Simulation summary

monoclinic Sr(IO3)2·H2O in C2/c, electrons / HSE06+SOC / thermoelectric power (TEP) at room temperature with doping of 1e+18 per cubic centimetre: -581 μV K⁻¹ / thermoelectric power (TEP) at room temperature with doping of 1e+19 per cubic centimetre: -384 μV K⁻¹ / thermoelectric power (TEP) at room temperature with doping of 1e+20 per cubic centimetre: -199 μV K⁻¹ / thermoelectric power (TEP) at room temperature with doping of 1e+21 per cubic centimetre: -66 μV K⁻¹
Li8InO6 in R-3 / r2SCAN / unsigned quadrupole coupling constant (QCC) of O: 3.48 MHz / highest zero-field quadrupole resonance frequency of the O nuclei: 1.04 MHz
monoclinic Rb2GeS3 in C2/m, S_Ge defect, growth conditions most conducive to defect formation / r2SCAN+rVV10 with HSE06 band edges / formation energy (charge +2, Fermi level at VBM): 0.23 eV / formation energy (charge +1, Fermi level at VBM): 0.30 eV / formation energy (charge 0, Fermi level at VBM): 0.81 eV / formation energy (charge -1, Fermi level at VBM): 2.96 eV / formation energy (charge -2, Fermi level at VBM): 5.58 eV
Fm-3m CaO(100) on Fd-3m Ge(111) / r2SCAN+rVV10 with HSE06 band edges / band offset VBM(CaO) − VBM(Ge): -3.51 eV / band offset CBM(CaO) − CBM(Ge): 1.13 eV
hexagonal thallous arsenate (Tl3AsO4) in P6_3 / HSE06 / theoretical lowest direct bandgap: 3.58 eV
orthorhombic Ba4ZnSi3 in Amm2, temperature: 1100, phases: both / r2SCAN / volume of the crystal at 1100 K from ab initio molecular dynamics: 34.97 Å³ per atom
rhombohedral YTiN2 in R-3m / r2SCAN / Bader partial charge averaged over Y sites: 1.81 e / Bader partial charge averaged over Ti sites: 1.91 e / Bader partial charge averaged over N sites: -1.86 e
Au4In2AlSn3 in P3m1 / r2SCAN / ε1 at 633 nm: -21 / imaginary part of the dielectric function at 633 nm: 29
RbAg3Cd4F12 in Im-3 / r2SCAN / theoretical lowest direct bandgap: 1.55 eV
tetragonal Eu4Cd2TlPb in P4/mmm / r2SCAN / theoretical band gap including spin-orbit coupling: 0.00 eV
tetragonal Ti3ZnGa2 in P4/mmm / r2SCAN / Drude plasma frequency: 3.76 eV / root-mean-square Fermi velocity: 4.36 ×10⁵ m/s / resistivity–mean free path product (ρλ): 16.1 ×10⁻¹⁶ Ω m² / smallest principal plasma frequency: 2.34 eV / highest plasma frequency ωp in any direction: 4.29 eV / resistivity × MFP along the best axis: 12.5 ×10⁻¹⁶ Ω m²
orthorhombic KCe2S6 in Immm / r2SCAN+rVV10 / saturation magnetization: 0.052 T / spin polarisation at the Fermi level: 100 %
BiN2F3 in P21/m, (10-4) surface, ending in 3 F (out of BiN2F3) over BiN2 (out of BiN2F3) and BiN2F3, from the bulk band edges / HSE06 / valence band maximum below the vacuum level: 8.77 eV
hexagonal Nb4C3S in P6_3/mmc / r2SCAN / reflectivity for light of wavelength 450 nm: 52 % / reflectivity for light of wavelength 550 nm: 66 % / reflectivity for light of wavelength 633 nm: 65 % / reflectivity for light of wavelength 650 nm: 65 %
monoclinic PbCo3(P2O7)2 in P2_1/c / r2SCAN+U / C46: -6.1 GPa
orthorhombic Cs4Au2AsP in Amm2 / HSE06 / arithmetic mean of the Voigt and Reuss shear moduli: 5.10 GPa / isotropic Young's modulus in the Voigt–Reuss–Hill (VRH) scheme: 13.89 GPa / energy of mixing ΔE_mix (reference states: Cs2AuAs and Cs2AuP, both in space group Cmcm): -0.212 meV/atom / Hill-averaged Poisson ratio: 0.360 / speed of sound (longitudinal, polycrystalline): 2.002 km s⁻¹ / polycrystalline shear wave velocity: 0.935 km s⁻¹
hexagonal Hf6ZnBi2 in P-62m / SevenNet-0 (machine-learned potential) / arithmetic mean of the Voigt and Reuss shear moduli: 20.50 GPa / isotropic Young's modulus in the Voigt–Reuss–Hill (VRH) scheme: 57.56 GPa / second-order elastic constant C11: 126.4 GPa / second-order elastic constant C12: 84.72 GPa / second-order elastic constant C13: 92.28 GPa / second-order elastic constant C33: 106.6 GPa
orthorhombic CaY3Ag2 in Pmc2_1 / r2SCAN / calcium 3d density of states at the Fermi energy per eV per calcium atom: 0.70 / yttrium 4d density of states at the Fermi energy per eV per yttrium atom: 1.11 / silver 4d density of states at the Fermi energy per eV per silver atom: 0.052
rhombohedral InGaO3 in R-3, O_i defect / r2SCAN with HSE06 band edges / ZPL (e⁻ capture at q = +1): 2.25 eV / lattice relaxation energy for electron capture by the +1 charge state: 1.01 eV / mean phonon energy ħω for electron capture at q = +1: 71 meV / lower-bound Huang-Rhys factor for capture of an electron by the defect with charge +1: 14.1 / emission peak energy for radiative electron capture in charge state +1: 1.25 eV
InGa3N4 in Pmn21 / full matrix elements in PBEsol, on HSE06's bands / electron mobility μe (full matrix elements): 1800 cm²/Vs
orthorhombic CaAgVO4 in Pnma, holes / HSE06+SOC / thermoelectric power (TEP) at room temperature with doping of 1e+18 per cubic centimetre: 687 μV K⁻¹ / thermoelectric power (TEP) at room temperature with doping of 1e+19 per cubic centimetre: 489 μV K⁻¹ / thermoelectric power (TEP) at room temperature with doping of 1e+20 per cubic centimetre: 297 μV K⁻¹ / thermoelectric power (TEP) at room temperature with doping of 1e+21 per cubic centimetre: 134 μV K⁻¹
amorphous Sc2O3, interstitial Cl, mean over sites, Fermi level at the valence band's top, against Cl2 molecules / HSE06 (remark: this method failed its lab check; a learned potential made the glass) / formation energy in charge state +1: -0.22 eV / formation energy in charge state 0: 1.91 eV / formation energy in charge state -1: 3.09 eV
Mg6Pt2Ag in P-3m1 / MS2 (remark: doubtful: it includes the strain energy of another functional's geometry) / formation energy per atom: -0.44 eV/atom
K2Be2Si6O15 in Cmc21 / r2SCAN / splitting of the top two valence bands: 0.00 eV
Zr5OsTe3 in Pnma / r2SCAN / volumetric mass density: 6.89 g/cm³ / formation energy with respect to competing phases: 141 meV/atom / cohesive energy: 5.54 eV/atom / D(EF): 0.57 per eV per atom
hexagonal VWSe2S2 in P-6m2 / HSE06 / theoretical VBM–CBM gap: 0.00 eV
zinc-blende SiGe in F-43m, P on Ge's site next to interstitial O, an ordered alloy / HSE06 / total magnetic moment in charge state +1: 0 μB / total magnetic moment in charge state -1: 0 μB
monolayer WSe2 on Ga(010) / r2SCAN+rVV10 / work of separation without relaxation: 0.418 J/m2 / interlayer distance: 3.00 Å / work function Φ of the contact: 4.72 eV
tetragonal FeVAsO6 in P4_2nm, at a temperature of 600 K / r2SCAN+U / median mean free path of heat carriers: 17 nm / median group velocity of heat-carrying phonons: 4.4 km s⁻¹ / median τph (heat carriers): 2.9 ps
monoclinic RhTeBr in C2/m, sheet, 3 ML / r2SCAN+D3(BJ) / cleavage energy Ecl: 0.36 J/m2
rhombohedral OsAlCl6 in R-3m, lattice fixed to that of OsTlCl6 / r2SCAN+rVV10 / total magnetic moment per atom: 0.12 μB/atom
Sc4InGa3 in Pmm2 / r2SCAN / Vzz at the In nucleus: 5.59 ×10²¹ V/m² / ηQ(In): 0.71 / unsigned quadrupole coupling constant (QCC) of In: 104 MHz / highest zero-field quadrupole resonance frequency of the In nuclei: 16.6 MHz